{"formula": "CrCoP2", "sg": "Pmn21", "xc": "r²SCAN", "V_zz(Cr) [×10²¹ V/m²]": -2.50, "asymmetry parameter of the electric field gradient at Cr": 0.69, "unsigned quadrupole coupling constant (QCC) of Cr [MHz]": 9.07, "highest nuclear quadrupole resonance frequency of chromium [MHz]": 4.88, "V_zz(Co) [×10²¹ V/m²]": 0.40, "asymmetry parameter of the electric field gradient at Co": 0.72}
{"formula": "La6Mg5Sn", "sg": "Cmmm, No. 65", "xc": "r²SCAN", "V_zz(Sn) [×10²¹ V/m²]": 1.38, "asymmetry parameter of the electric field gradient at Sn": 0.43}
{"formula": "Pd6GaTe", "sg": "P4/mmm, No. 123", "xc": "r²SCAN", "V_zz(Ga) [×10²¹ V/m²]": -0.37, "asymmetry parameter of the electric field gradient at Ga": 0.00, "unsigned quadrupole coupling constant (QCC) of Ga [MHz]": 1.52, "highest nuclear quadrupole resonance frequency of gallium [MHz]": 0.759, "V_zz(Te) [×10²¹ V/m²]": 12.7, "asymmetry parameter of the electric field gradient at Te": 0.00}
{"formula": "AcNi3Cu2", "sg": "P6/mmm", "xc": "r²SCAN", "V_zz(Ac) [×10²¹ V/m²]": 21.4, "asymmetry parameter of the electric field gradient at Ac": 0.00, "V_zz(Ni) [×10²¹ V/m²]": -3.75, "asymmetry parameter of the electric field gradient at Ni": 0.71, "unsigned quadrupole coupling constant (QCC) of Ni [MHz]": 14.7, "highest nuclear quadrupole resonance frequency of nickel [MHz]": 7.93}
{"formula": "monoclinic Li2Co(SO4)2", "xc": "r2SCAN+U", "V_zz(Li) [×10²¹ V/m²]": -0.067, "asymmetry parameter of the electric field gradient at Li": 0.41, "unsigned quadrupole coupling constant (QCC) of Li [MHz]": 0.065, "highest nuclear quadrupole resonance frequency of lithium [MHz]": 0.033, "V_zz(Co) [×10²¹ V/m²]": 8.73, "asymmetry parameter of the electric field gradient at Co": 0.75}
{"formula": "Na3N", "sg": "Pm-3m", "xc": "r2SCAN+rVV10", "V_zz(Na) [×10²¹ V/m²]": -4.69, "asymmetry parameter of the electric field gradient at Na": 0.00, "unsigned quadrupole coupling constant (QCC) of Na [MHz]": 11.8, "highest nuclear quadrupole resonance frequency of sodium [MHz]": 5.90, "V_zz(N) [×10²¹ V/m²]": 0.00}
{"formula": "Ce3Al", "sg": "P63/mmc", "xc": "r²SCAN", "V_zz(Al) [×10²¹ V/m²]": -0.29, "asymmetry parameter of the electric field gradient at Al": 0.00, "unsigned quadrupole coupling constant (QCC) of Al [MHz]": 1.04, "highest nuclear quadrupole resonance frequency of aluminum [MHz]": 0.311}
{"formula": "SiTe (silicon monotelluride)", "sg": "Cm, No. 8", "xc": "r2SCAN+rVV10", "V_zz(Te) [×10²¹ V/m²]": -58.4, "asymmetry parameter of the electric field gradient at Te": 0.11}
{"formula": "Ni2PtIn", "sg": "I4/mmm, No. 139", "xc": "r²SCAN", "V_zz(Ni) [×10²¹ V/m²]": 1.02, "asymmetry parameter of the electric field gradient at Ni": 0.00, "unsigned quadrupole coupling constant (QCC) of Ni [MHz]": 4.01, "highest nuclear quadrupole resonance frequency of nickel [MHz]": 2.01, "V_zz(In) [×10²¹ V/m²]": 2.55, "asymmetry parameter of the electric field gradient at In": 0.00}
{"formula": "TaCoPd", "sg": "Cmcm, No. 63", "xc": "r²SCAN", "V_zz(Ta) [×10²¹ V/m²]": -3.12, "asymmetry parameter of the electric field gradient at Ta": 0.16, "unsigned quadrupole coupling constant (QCC) of Ta [MHz]": 239, "highest nuclear quadrupole resonance frequency of tantalum [MHz]": 51.1, "V_zz(Co) [×10²¹ V/m²]": 3.95, "asymmetry parameter of the electric field gradient at Co": 0.97}
{"formula": "Ba3Ru2IrO9", "sg": "R-3m", "xc": "r²SCAN", "V_zz(Ru) [×10²¹ V/m²]": 1.08, "asymmetry parameter of the electric field gradient at Ru": 0.00, "unsigned quadrupole coupling constant (QCC) of Ru [MHz]": 12.0, "highest nuclear quadrupole resonance frequency of ruthenium [MHz]": 3.60}
{"formula": "RbCuSbCl6", "sg": "P1", "xc": "r2SCAN+U+rVV10", "V_zz(Rb) [×10²¹ V/m²]": 2.04, "asymmetry parameter of the electric field gradient at Rb": 0.97, "unsigned quadrupole coupling constant (QCC) of Rb [MHz]": 6.59, "highest nuclear quadrupole resonance frequency of rubidium [MHz]": 3.77, "V_zz(Cu) [×10²¹ V/m²]": -13.2, "asymmetry parameter of the electric field gradient at Cu": 0.11}
{"formula": "AcBiTiO6", "sg": "P-31c, No. 163", "xc": "r²SCAN", "V_zz(Bi) [×10²¹ V/m²]": 6.73, "asymmetry parameter of the electric field gradient at Bi": 0.00, "unsigned quadrupole coupling constant (QCC) of Bi [MHz]": 68.7, "highest nuclear quadrupole resonance frequency of bismuth [MHz]": 11.4, "V_zz(Ac) [×10²¹ V/m²]": -10.8, "asymmetry parameter of the electric field gradient at Ac": 0.00}
{"formula": "VGaAl2", "sg": "I-4m2, No. 119", "xc": "r²SCAN", "V_zz(V) [×10²¹ V/m²]": -2.82, "asymmetry parameter of the electric field gradient at V": 0.00, "unsigned quadrupole coupling constant (QCC) of V [MHz]": 3.54, "highest nuclear quadrupole resonance frequency of vanadium [MHz]": 0.760, "V_zz(Ga) [×10²¹ V/m²]": -1.20, "asymmetry parameter of the electric field gradient at Ga": 0.00}
{"formula": "Mg2Ag5Sn2", "sg": "Amm2, No. 38", "xc": "r²SCAN", "V_zz(Mg) [×10²¹ V/m²]": -0.34, "asymmetry parameter of the electric field gradient at Mg": 0.94, "unsigned quadrupole coupling constant (QCC) of Mg [MHz]": 1.64, "highest nuclear quadrupole resonance frequency of magnesium [MHz]": 0.437}
{"formula": "YMnCoC2", "sg": "I-4m2, No. 119", "xc": "r²SCAN", "V_zz(Y) [×10²¹ V/m²]": -6.32, "asymmetry parameter of the electric field gradient at Y": 0.00, "V_zz(Mn) [×10²¹ V/m²]": 5.03, "asymmetry parameter of the electric field gradient at Mn": 0.00, "unsigned quadrupole coupling constant (QCC) of Mn [MHz]": 40.1, "highest nuclear quadrupole resonance frequency of manganese [MHz]": 12.0}
{"formula": "MgCdSe2", "sg": "R3m, No. 160", "xc": "r2SCAN+rVV10", "V_zz(Mg) [×10²¹ V/m²]": 0.083, "asymmetry parameter of the electric field gradient at Mg": 0.00, "unsigned quadrupole coupling constant (QCC) of Mg [MHz]": 0.399, "highest nuclear quadrupole resonance frequency of magnesium [MHz]": 0.120, "V_zz(Cd) [×10²¹ V/m²]": -0.34, "asymmetry parameter of the electric field gradient at Cd": 0.00}
{"formula": "ScAg2Bi", "sg": "P4/mmm", "xc": "r²SCAN", "V_zz(Bi) [×10²¹ V/m²]": 83.6, "asymmetry parameter of the electric field gradient at Bi": 0.00, "unsigned quadrupole coupling constant (QCC) of Bi [MHz]": 853, "highest nuclear quadrupole resonance frequency of bismuth [MHz]": 142}
{"formula": "C18H14Te", "sg": "C2/c, No. 15", "xc": "r2SCAN+rVV10", "V_zz(Te) [×10²¹ V/m²]": -104, "asymmetry parameter of the electric field gradient at Te": 0.49}
{"formula": "WMoS4", "sg": "P-3m1, No. 164", "xc": "r2SCAN+rVV10", "V_zz(W) [×10²¹ V/m²]": -17.7, "asymmetry parameter of the electric field gradient at W": 0.00, "V_zz(Mo) [×10²¹ V/m²]": -7.80, "asymmetry parameter of the electric field gradient at Mo": 0.00, "unsigned quadrupole coupling constant (QCC) of Mo [MHz]": 4.15, "highest nuclear quadrupole resonance frequency of molybdenum [MHz]": 1.25}
{"formula": "SrB2S3O13", "sg": "Pnma", "xc": "r²SCAN", "V_zz(Sr) [×10²¹ V/m²]": 0.97, "asymmetry parameter of the electric field gradient at Sr": 0.38, "unsigned quadrupole coupling constant (QCC) of Sr [MHz]": 7.13, "highest nuclear quadrupole resonance frequency of strontium [MHz]": 1.17, "V_zz(B) [×10²¹ V/m²]": -0.70, "asymmetry parameter of the electric field gradient at B": 0.31}
{"formula": "C7H8N2OS2", "sg": "P-1", "xc": "r2SCAN+rVV10", "V_zz(O) [×10²¹ V/m²]": 13.7, "asymmetry parameter of the electric field gradient at O": 0.07, "unsigned quadrupole coupling constant (QCC) of O [MHz]": 8.50, "highest nuclear quadrupole resonance frequency of oxygen [MHz]": 2.55}
{"formula": "SrAgPdF6", "sg": "P-31c, No. 163", "xc": "r²SCAN", "V_zz(F) [×10²¹ V/m²]": 13.9, "asymmetry parameter of the electric field gradient at F": 0.26}
{"formula": "La4Cu6MnS10", "sg": "P-1, No. 2", "xc": "r²SCAN", "V_zz(Mn) [×10²¹ V/m²]": 3.56, "asymmetry parameter of the electric field gradient at Mn": 0.43, "unsigned quadrupole coupling constant (QCC) of Mn [MHz]": 28.4, "highest nuclear quadrupole resonance frequency of manganese [MHz]": 8.24}